compound, space group, case, theory, remark, result
cesium dihydrogen phosphite, "P21/c, no. 14", -, r²SCAN, -, "rms vibrational amplitude of P in the a direction at 298 K 0.156 Å; RMS atomic displacement (P, b axis, 298 K) 0.174 Å; rms displacement of P along c at 298 K 0.152 Å; rms vibrational amplitude of O in the a direction at 298 K 0.196 Å; RMS atomic displacement (O, b axis, 298 K) 0.223 Å; rms displacement of O along c at 298 K 0.168 Å"
Ti2MnRh2CuAl2, "P-4m2, no. 115", -, r²SCAN, -, mean Bader effective charge QB of Ti 1.41 e; mean Bader effective charge QB of Mn -0.76 e; mean Bader effective charge QB of Rh -2.28 e; mean Bader effective charge QB of Cu -0.80 e; mean Bader effective charge QB of Al 1.65 e
Ti2Pd2Co2ZnAl, P-4m2, -, SevenNet-0 (machine-learned potential), -, E_f -0.55 eV atom⁻¹
Ca2TeO5, "C2/c, no. 15", -, r2SCAN shifted to the HSE06 gap, -, refractive index extrapolated to infinite wavelength 1.86; ε_inf 3.47; RI at 589 nm 1.89; long-wavelength Δn 0.032; optical anisotropy Δn (589 nm) 0.031; Abbe coefficient 41
PtPd, P-6m2, -, HSE, -, density of states N(E) averaged over approximately EF ± 0.2 eV 1.230 states/eV per atom; mean Fermi speed 4.004 10⁵ m/s
IrPtZnAl, "P4mm, no. 99", -, r²SCAN, -, average Bader volume per Ir atom 20.6 Å³; average Bader volume per Pt atom 20.4 Å³; average Bader volume per Zn atom 9.8 Å³; average Bader volume per Al atom 4.3 Å³
ScNi5As, "P4/mmm, no. 123", -, r²SCAN, -, Sc-3d N(EF) per eV per Sc atom 0.049; Ni-3d N(EF) per eV per Ni atom 0.25; As-4s N(EF) per eV per As atom 0.021; As-4p N(EF) per eV per As atom 0.25
Ti4IrZn, P4/mmm, -, r²SCAN, -, plasma frequency 3.58 eV; rms band velocity at the Fermi level 3.47 ×10⁵ m/s; ρ0 × λ 14.3 ×10⁻¹⁶ Ω m²; lowest plasma frequency ωp 2.25 eV; maximum plasma energy ħω_p 4.08 eV; figure of merit ρλ along the optimal transport axis 11.0 ×10⁻¹⁶ Ω m²
β-BaZn2As2, "I4/mmm, no. 139", -, r2SCAN+rVV10, -, compression modulus 58 GPa
Sr5Mn5O13, "P4/m, no. 83", for T = 600 K, r2SCAN+U, -, lattice thermal conductivity (kL) 2.4 W/m-K; lattice thermal conductivity κ_pure of isotopically pure material 2.4 W/m-K; phonon thermal conductivity for a grain size of 100 nm 2.1 W/m-K; lattice thermal diffusivity 0.75 mm²/s; constant-volume heat capacity 3.17 MJ/(m³ K); heat-capacity-weighted relative anharmonic linewidth (% of phonon frequency) 5.2
AuPt on amorphous HfSiO4, -, -, r2SCAN with HSE06 band edges, a learned potential made the glass; doubtful, p-SBH 3.443 eV
β-strontium aluminate, "P63, no. 173", "point defect Cr_Al, multiplicity 6, Wyckoff letter c, fractional position 0.02, 0.34, 0.31", r2SCAN with HSE06 band edges, -, zero-phonon line energy E_ZPL for capture of a hole by the defect with charge 0 3.54 eV; Franck–Condon shift for hole capture at charge 0 1.61 eV; mean energy of the phonons coupled to hole capture by a centre of charge 0 70 meV; lower bound on the Huang–Rhys factor S for hole capture in charge state 0 22.9; classical NMP hole-capture barrier (initial charge state 0) 0.58 eV; PL band maximum ħω_max for radiative capture of a VBM hole in charge state 0 1.93 eV